Computed values

r2SCAN gives TaW2MoB4 (Pmm2) a bulk modulus of 335 GPa. r2SCAN predicts that rhombohedral Ga1 Ge1 Li1 O4 (R3̄, #148) has a bulk modulus of 82 GPa. PBEsol gives rhombohedral Cu4 Sb10 Sn1 (R3m, #160) a bulk modulus of 33 GPa. r2SCAN predicts that tetragonal Ga1 Mn3 Ni4 (I4/mmm, #139) has a bulk modulus of 156 GPa. r2SCAN predicts that tetragonal Cr1 Pd6 V1 (P4/mmm, #123) has a bulk modulus of 174 GPa. r2SCAN gives monoclinic ordered FeAs₀.₅P₁.₅ (Pm, #6) a bulk modulus of 177 GPa. r2SCAN predicts that orthorhombic BaZn₂As₂ has a bulk modulus of 59 GPa. MACE-MPA-0 (machine-learned potential) gives cubic Al2 B1 Rh6 (Fm3̄m, #225) a bulk modulus of 213 GPa. r2SCAN predicts that rhombohedral Ge1 Nb2 O6 (R3, #146) has a bulk modulus of 65 GPa. PBEsol gives monoclinic Br1 Ca4 Cl3 Se2 (Cm, #8) a bulk modulus of 13 GPa. r2SCAN predicts that trigonal C1 Cr2 (P3̄1m, #162) has a bulk modulus of 158 GPa. vdW-DF2 predicts that KAgO2 (C2/m) has a bulk modulus of 42 GPa. r2SCAN gives rock-salt ScSe (Fm-3m) a bulk modulus of 88 GPa. r2SCAN predicts that rhombohedral Au3 Ca2 Sn2 (R3̄m, #166) has a bulk modulus of 66 GPa. PBEsol predicts that rhombohedral Cd5 Pb1 S6 (R3, #146) has a bulk modulus of 51 GPa. r2SCAN gives orthorhombic Mo1 Nb1 (Cmmm, #65) a bulk modulus of 224 GPa. r2SCAN gives cubic Ga3 Ru1 Tb1 (Pm3̄m, #221) a bulk modulus of 122 GPa. r2SCAN+D4 gives hexagonal CrH (P63/mmc) a bulk modulus of 89 GPa. Experimentally, it has a bulk modulus of 248 GPa (298 K, DAC XRD compression). r2SCAN+rVV10 gives hexagonal Pt1 Sb1 Sr1 (P6̄m2, #187) a bulk modulus of 70 GPa. r2SCAN gives tetragonal Hf2 Pd9 Y1 (P4/mmm, #123) a bulk modulus of 172 GPa. r2SCAN gives trigonal La3 O14 Sb1 Si2 Zn3 (P321, #150) a bulk modulus of 120 GPa. PET-OMat-S (machine-learned potential) predicts that monoclinic Hg1 In4 Te3 (P2/c, #13) has a bulk modulus of 28 GPa. r2SCAN+D3(BJ) gives tetragonal S2 Sn1 (P4₂/nmc, #137) a bulk modulus of 28 GPa. Experimentally, S2 Sn1 (berndtite, P-3m1) has a bulk modulus of 29 GPa (single crystal, isothermal, linear P-V fit to 5 GPa, static compression). r2SCAN gives tetragonal Ag4 Al3 Ca2 In1 (P4̄m2, #115) a bulk modulus of 66 GPa.